Computed values

Ag<sub>4</sub>SSe (space group P4mm) by SCAN+rVV10 → unit cell volume 135.7 Å³, number of formula units Z 1, volume per atom 22.61 Å³
rock-salt ScAs (space group Fm-3m) by PBE → unit cell volume 165.4 Å³, number of formula units Z 4
Au<sub>3</sub>Cu (space group P4/mmm) by EAM (force field) → unit cell volume 62.85 Å³, number of formula units Z 1
K<sub>2</sub>PdAs<sub>2</sub>S<sub>5</sub> (space group Cmcm) by r2SCAN → unit cell volume (40 atoms) 1074 Å³
TaVRu<sub>2</sub> (space group P4/mmm) by PBE → cell volume V (4 atoms) 59.68 Å³
Al<sub>4</sub>CN<sub>2</sub>O (space group I-42m) by SOGGA → unit cell volume (Z = 2) 172.9 Å³
InGaO3 (space group R3c) by PBE → cell volume (hexagonal axes, Z = 6) 345.3 Å³, volume per atom 11.51 Å³
Ba<sub>2</sub>InVO<sub>6</sub> (space group P4/mmm) by PET-OMat-S (machine-learned potential) → cell volume (Z = 1) 142.5 Å³
fcc Ar (space group Fm-3m) by HSE06+D3 → unit cell volume (4 atoms) 172.0 Å³
NaCl-type yttrium monoarsenide by PBEsol → unit cell volume 189.9 Å³, number of atoms in the cell 8
cadmium tin nitride (CdSnN<sub>2</sub>) (space group I-42d) by PET-MAD-S 1.6 (machine-learned potential) → unit cell volume 249.7 Å³, number of formula units Z 4, volume per atom 15.60 Å³
Sc<sub>4</sub>SeS<sub>2</sub> (space group R-3m) by r2SCAN+rVV10 → unit cell volume (hexagonal axes, 21 atoms) 411.8 Å³
LiNb2O5 (space group Cmcm) by LDA → cell volume V (Z = 4) 386.7 Å³
SrCoTeO<sub>6</sub> (space group C2) by r2SCAN+U → unit cell volume 238.7 Å³, number of atoms in the cell 18
CsRbP2F8 (space group C2) by r2SCAN → cell volume V 468.2 Å³, number of formula units Z 2, volume per atom 19.51 Å³
ReO3-type CaHfF<sub>6</sub> by r2SCAN → unit cell volume 612.3 Å³, number of atoms in the cell 32, volume per atom 19.14 Å³
LaYNiS<sub>5</sub> (space group P2<sub>1</sub>/c) by r2SCAN+rVV10 → volume of the conventional unit cell 644.2 Å³, number of atoms in the cell 32
Ba<sub>2</sub>PtCuP<sub>2</sub> (space group P-6m2) by r2SCAN+rVV10 → unit cell volume 140.8 Å³, number of atoms in the cell 6
triclinic tetrathiafulvalene (C<sub>6</sub>H<sub>4</sub>S<sub>4</sub>) by CHGNet 0.3.0+D3(BJ) (machine-learned potential) → cell volume V (Z = 4) 811.7 Å³
Sc7Pt2Te2 (space group Imm2) by r2SCAN → conventional cell volume (22 atoms) 494.1 Å³
hafnium pentatelluride (HfTe<sub>5</sub>) (space group Cmcm) by r2SCAN+rVV10 → cell volume (Z = 4) 807.4 Å³, volume per atom 33.64 Å³
InAlN<sub>2</sub> (space group R3m) by LDA → unit cell volume (hexagonal axes) 151.8 Å³, number of formula units Z 3
CoCrF<sub>6</sub> (space group I4/m) by r2SCAN+U → unit cell volume (16 atoms) 208.2 Å³
BaCaYInTe<sub>4</sub> (space group P2/m) by r2SCAN → conventional cell volume (Z = 1) 289.7 Å³, volume per atom 36.21 Å³